{"compound": "Hf7O32ReZr8", "space_group": "I-42m", "method": "DFT (r2SCAN)", "conventional cell volume [Å³]": 1065, "number of formula units Z": 2}
{"compound": "BaGeNi2", "space_group": "P63/mmc", "method": "DFT (r2SCAN)", "unit-cell volume [Å³]": 164.3, "number of atoms in the cell": 8}